First-principles data

## FeCoNi6 (space group Fm-3m)
r2SCAN+rVV10 results
volume of the conventional unit cell (32 atoms): 340.4 Å³

## Mg2Zr5N8 (space group Immm)
r2SCAN results
volume of the conventional unit cell (Z = 2): 420.0 Å³
volume per atom: 14.00 Å³

## HfZr2TiN4 (space group Pmm2)
PET-MAD-S 1.6 (machine-learned potential) results
volume of the conventional unit cell (8 atoms): 90.45 Å³
volume per atom: 11.31 Å³

## TaSi2 (space group I4/mmm)
PBE results
volume of the conventional unit cell (6 atoms): 88.84 Å³

## theta-Al2Cu (space group I4/mcm)
HSE06 results
volume of the conventional unit cell: 177.1 Å³
number of formula units Z: 4

## GeSb2Se4 (space group I-4m2)
LAK results
volume of the conventional unit cell (Z = 2): 387.7 Å³

## monoclinic ZrO2 (space group P21/c)
r2SCANh results
volume of the conventional unit cell (Z = 4): 140.6 Å³

## Nb4Te3 (space group R-3m)
rVV10 results
volume of the conventional unit cell (hexagonal axes, 21 atoms): 468.3 Å³

## BaCu4SbAs2 (space group P4/mmm)
r2SCAN results
volume of the conventional unit cell (Z = 1): 159.9 Å³

## Ag4ZnS3 (space group P21)
r2SCAN+rVV10 results
volume of the conventional unit cell: 297.6 Å³
number of atoms in the cell: 16

## AgAl5Se8 (space group F-43m)
PBE results
volume of the conventional unit cell (Z = 4): 1258 Å³

## MnCu3O4 (space group Fmmm)
PBEsol results
remark: doubtful
volume of the conventional unit cell: 346.6 Å³
number of formula units Z: 4
volume per atom: 10.83 Å³

## NaICl2 (space group P63/mmc)
PBEsol results
volume of the conventional unit cell: 255.3 Å³
number of formula units Z: 2

## MgBe2N2 (space group P-3m1)
HSE06 results
volume of the conventional unit cell: 37.58 Å³
number of atoms in the cell: 5
volume per atom: 7.516 Å³

## Ag3Cd3Ga11Te20 (space group P1)
r2SCAN+rVV10 results
volume of the conventional unit cell: 1155 Å³
number of formula units Z: 1

## Al (space group I4/mmm)
PBEsol results
volume of the conventional unit cell (2 atoms): 32.44 Å³

## Ni3Sb (space group Pm-3m)
BEEF-vdW results
volume of the conventional unit cell (Z = 1): 52.67 Å³

## Pd16S7 (space group I-43m)
r2SCAN results
volume of the conventional unit cell: 725.9 Å³
number of atoms in the cell: 46
volume per atom: 15.78 Å³

## Na2AgSn (space group P63/mmc)
PBE results
volume of the conventional unit cell (8 atoms): 213.3 Å³
volume per atom: 26.66 Å³

## cubic CsPbCl3
r2SCAN+rVV10 results
volume of the conventional unit cell (Z = 1): 178.2 Å³

## CsRbPdH4 (space group Pmmm)
r2SCAN results
volume of the conventional unit cell (7 atoms): 158.6 Å³

## Ru2Cu5Al5 (space group R3)
PET-OMat-S (machine-learned potential) results
volume of the conventional unit cell (hexagonal axes, Z = 3): 487.4 Å³

## AgCuAl2 (space group P3m1)
EAM (force field) results
remark: doubtful: it relaxed to a cell whose proportions differ from the given one's by over 8%
volume of the conventional unit cell: 62.95 Å³
number of formula units Z: 1

## K3CrH6 (space group Fm-3m)
r2SCAN results
volume of the conventional unit cell: 609.5 Å³
number of atoms in the cell: 40

## La6CuAuAl6Si4 (space group P-62m)
PBEsol results
volume of the conventional unit cell (Z = 1): 389.5 Å³

## CsRbGeBrCl3 (space group Imm2)
PBEsol results
volume of the conventional unit cell (Z = 2): 467.0 Å³

## Ca4PtO6 (space group C2/m)
r2SCAN results
volume of the conventional unit cell (44 atoms): 621.3 Å³

## In2Al2SSe3 (space group P3m1)
PET-OMat-S+D3(BJ) (machine-learned potential) results
volume of the conventional unit cell: 206.0 Å³
number of formula units Z: 1

## ordered Ta0.5Nb0.5N (space group P-6)
MS0 results
volume of the conventional unit cell (12 atoms): 136.0 Å³
volume per atom: 11.33 Å³

## Li2O2 (space group P-62m)
r2SCAN results
volume of the conventional unit cell (Z = 3): 96.36 Å³
volume per atom: 8.030 Å³

## monoclinic wolframite ScNbO4
PBEsol results
volume of the conventional unit cell (Z = 2): 138.1 Å³

## patronite VS4
LDA results
volume of the conventional unit cell: 754.7 Å³
number of atoms in the cell: 40
volume per atom: 18.87 Å³